DFT results

At the DFT-r2SCAN level, VRh2Ge in I4/mmm, #139 shows a unit cell volume (Z = 2) of 109.1 Å³.
At the PBE+U level, Ba2NiNbO6 in R-3m shows a volume of the unit cell (hexagonal axes) of 859.2 Å³ and a number of formula units Z of 6.